Simulation summary

When rhombohedral Ce2 O12 P3 Rb1 (R-3c, No. 167) is calculated with r2SCAN meta-GGA, the volume is 17.0 Å³ per atom.
We ran r²SCAN+rVV10 on P6₃22 SrTa₄O₁₁(10-12) with a Fm-3m Pb(110) overlayer and found that its shortest distance across is 2.33 Å.
When monoclinic Bi2 Sc3 Te1 (C2/m, No. 12) is calculated with r²SCAN+rVV10, the absorption of a small sphere in water (400 to 700 nm) is 12 μm²/μm³ and the absorption of a small sphere in water (700 to 1350 nm) is 6.4 μm²/μm³.
We ran SevenNet-l3i5 (machine-learned potential) on monoclinic As2 Cd1 Mg1 P2 Sr4 (Pm, No. 6) and found that its volume is 28.7 Å³ per atom.